gallium vanadate (Cmcm, #63) (temperature: 300) was studied in r²SCAN, where its c-axis lattice thermal conductivity at 300 K from the Boltzmann transport equation with r2SCAN equals 11.08 W m⁻¹ K⁻¹.
Within r²SCAN+rVV10, Ba2SbAt (R-3m) is found to have a V/N of 46.6 A^3/atom.
Within r²SCAN+rVV10, trigonal tin diselenide (0001) on top of rhombohedral iridium trifluoride (0001) is found to have a shortest interatomic distance across the interface of 2.38 Å and an interface dipole of -1.76 eV.
Within r²SCAN, K6H5Cl (C2/m, #12) is found to have a splitting of the top two valence bands of 0.00 eV.
KIrAsO6 (P312, #149) was studied in r²SCAN, where its energy above hull (E_hull) equals 54 meV atom⁻¹, its cohesive energy equals 4.29 eV/atom, its mass per unit volume equals 5.09 g/cm3 and its DFT+SOC formation energy equals -1.203 eV/atom.
Tb3SbO7 (Cmcm) was studied in r²SCAN, where its elastic stiffness constant C44 equals 108 GPa, its elastic stiffness constant C55 equals 100 GPa and its elastic stiffness constant C66 equals 88.7 GPa.
A (100)-oriented surface of Ba2PtZn2 (C2/m, #12) (Ba termination above Zn) was studied in r²SCAN, where its Δz of surface Ba (positive away from the slab center) equals -0.19 Å.
ZrNbSn (I4/mmm, #139) ((110) in-plane biaxial strain of +3%) was studied in GGA-PBEsol, where its softest optical mode frequency at q = 0 (negative if unstable) equals 80.66 cm-1.
Within r²SCAN, BaPd2In3 (Cmcm, #63) is found to have an elastic stiffness constant C44 of 33.9 GPa, an elastic stiffness constant C55 of 27.3 GPa and an elastic stiffness constant C66 of 20.5 GPa.
Within HSE06 + spin-orbit coupling, the Ge0.15625Si0.84375–Ge0.875Si0.125 heterointerface, (001) orientation, at the in-plane lattice constant of Ge0.15625Si0.84375 is found to have a CBM of the second layer relative to the first layer of 0.300 eV, a VBM of the first layer relative to the second layer of -0.751 eV, a theoretical energy gap of the first layer of 1.06 eV and a theoretical energy gap of the second layer of 0.610 eV.
A (001)-oriented surface of Fe6AlGe (P4/mmm, #123) (2 Fe termination above FeAl) was studied in r²SCAN, where its work function Φ equals 4.60 eV.
Th2Ge (I4/mcm, #140) was studied in r²SCAN, where its K_0 equals 83 GPa.
Within r²SCAN+rVV10, HfGeS3 (Pnma, #62) is found to have a modulus of rigidity (G) of 18.2 GPa, an E of 45.0 GPa, a Poisson's ratio of 0.23, a mass per unit volume of 5.02 g/cm3, a bulk modulus of 24.4 GPa and a universal elastic anisotropy (A_U) of 2.3.
Sc5Ru6Sb (Immm, #71) was studied in r²SCAN, where its V/N equals 16.2 A^3/atom.
A nitrogen-on-oxygen substitution in fergusonite lutetium niobate (on the 8f position with (x, y, z) = (0.25, 0.03, 0.79)) was studied in r²SCAN with HSE06 band edges, where its number of unpaired electrons in the +3 charge state equals 0.00, its number of unpaired electrons in the +2 charge state equals 1, its number of unpaired electrons in the +1 charge state equals 0.00 and its number of unpaired electrons in the -1 charge state equals 0.00.
Within GGA-PBEsol, Ag4Co (I4/m) is found to have a softest optical mode frequency at q = 0 (negative if unstable) of 94.65 cm-1.
CsAg2Br2Cl (Ama2, #40) was studied in SevenNet-l3i5 (machine-learned potential), where its K_0 equals 9 GPa.
Within r²SCAN+U, MgFeV(P2O7)2 (P1) is found to have a single-axis rms displacement u_rms (Mg, 298 K) of 0.091 Å, a single-axis rms displacement u_rms (Fe, 298 K) of 0.076 Å, a single-axis rms displacement u_rms (V, 298 K) of 0.071 Å, a single-axis rms displacement u_rms (P, 298 K) of 0.074 Å and a single-axis rms displacement u_rms (O, 298 K) of 0.098 Å.
A holmium-on-indium substitution in ZnIn2TeSe3 (P1, #1) (Wyckoff site 1a, x = 0.26, y = 0.77, z = 0.51) was studied in r²SCAN+rVV10 with HSE06 band edges (remark: 4f levels left out), where its (+1/0) charge transition level above the VBM equals 0.20 eV and its (+1/0) charge transition level below the CBM equals 1.46 eV.
A (201)-oriented surface of MgHf2Pt2 (P4/mbm, #127) (Pt termination above Hf) was studied in r²SCAN, where its direction-averaged surface stress (tensile positive) equals 1.5 N/m.
Within r²SCAN, MoNi9Ga2 (P4/mmm) is found to have a ΔE_f of -0.21 eV/atom.
La4Mg3Co2 (P2/m) was studied in r²SCAN, where its mean La Bader volume equals 28.7 Å³, its mean Mg Bader volume equals 27.0 Å³ and its mean Co Bader volume equals 25.4 Å³.
Within r²SCAN, Sc6P2Te3S (C2/m, #12) is found to have a Fermi-level DOS including spin-orbit effects of 0.48 per eV per atom.
terbium aluminum borate (R32, #155) (at 600 kelvin) was studied in r²SCAN, where its frequency at 50% cumulative lattice thermal conductivity equals 129 cm-1 and its frequency at 90% cumulative lattice thermal conductivity equals 348 cm-1.
Within r²SCAN+rVV10, C6H6CdN8O4 (C2/c, #15) is found to have a first-neighbor distance r(C–H) of 1.08 Å, a first-neighbor distance r(C–O) of 1.25 Å, a smallest nitrogen–nitrogen separation d_min of 1.29 Å, a first-neighbor distance r(C–N) of 1.32 Å and a first-neighbor distance r(Cd–O) of 2.27 Å.
Within r²SCAN, germania (I-4m2, #119) is found to have an in-plane (ab) hole effective mass of 10 m_0 and an effective hole mass along the crystallographic c axis of 12 m_0.
MgCo2Al (P4/mmm, #123) was studied in r²SCAN, where its size of the Co NMR quadrupolar coupling C_Q equals 24.1 MHz, its Co NQR frequency ν_NQR (highest line) equals 5.16 MHz, its main component V_zz of the EFG tensor at Al equals -0.43 ×10²¹ V/m², its asymmetry parameter η of the Al EFG tensor equals 0.00, its size of the Al NMR quadrupolar coupling C_Q equals 1.51 MHz and its Al NQR frequency ν_NQR (highest line) equals 0.454 MHz.
Within r²SCAN + spin-orbit coupling, electrons in the conduction band of epsilon-hafnium dihydride (remark: The undoped crystal's own electrons and holes change the coefficient by 10 μV/K or more up to 10²¹ per cm³ at 300 K, up to 10²¹ at 600 K and up to 10²¹ at 900 K, and the second set's often at heavier doping and lower temperature too. Those values hang on the overlap, and on giving electrons and holes the same relaxation time. r2SCAN can close a real gap. HSE06 gives these bands no gap) is found to have a thermoelectric power at 900 K and a carrier density of 1e+18 cm⁻³ of -17 uV/K, a thermoelectric power at 900 K and a carrier density of 1e+19 cm⁻³ of -17 uV/K, a thermoelectric power at 900 K and a carrier density of 1e+20 cm⁻³ of -18 uV/K and a thermoelectric power at 900 K and a carrier density of 1e+21 cm⁻³ of -22 uV/K.
Within r²SCAN+rVV10, C10H10N4O2 (P-1, #2) is found to have a number of electrons in occupied 2p states per N atom of 3.3 and a normalized first moment of the occupied N 2p projected density of states about the VBM of -4.38 eV.
Bi4Te5S (Cm, #8) was studied in r²SCAN + spin-orbit coupling (remark: The undoped crystal's own electrons and holes change the coefficient by 10 μV/K or more up to 10¹⁹ per cm³ at 300 K, up to 10²⁰ at 600 K and up to 10²⁰ at 900 K, and the second set's often at heavier doping and lower temperature too. Those values, of which some even have their sign reversed, hang on the gap, and on giving electrons and holes the same relaxation time. r2SCAN usually makes a gap too narrow. HSE06 gives these bands a gap of 0.04 eV), where its intrinsic Seebeck coefficient along the direction of highest electrical conductivity at 300 K equals -25 uV/K, its intrinsic Seebeck coefficient along the direction of highest electrical conductivity at 600 K equals -19 uV/K, its intrinsic Seebeck coefficient along the direction of highest electrical conductivity at 900 K equals -20 uV/K, its thermopower S at 300 K (undoped, direction of second-highest electrical conductivity) equals -24 uV/K, its thermopower S at 600 K (undoped, direction of second-highest electrical conductivity) equals -31 uV/K and its thermopower S at 900 K (undoped, direction of second-highest electrical conductivity) equals -34 uV/K.
hexagonal antiperovskite Ba3BiN (at 300 kelvin) was studied in r²SCAN+rVV10, where its third-order force as a percentage of the second-order force for classical thermal displacements equals 17, its percentage of the inverse lifetime of heat-carrying phonons due to four-phonon collisions equals 13 and its percentage contribution of tunneling to thermal conductivity equals 8.
Within r²SCAN+rVV10, C15H15F3O (P21, #4) is found to have a first-neighbor distance r(C–H) of 1.07 Å, a smallest carbon–carbon separation d_min of 1.21 Å, a first-neighbor distance r(C–F) of 1.35 Å and a first-neighbor distance r(C–O) of 1.37 Å.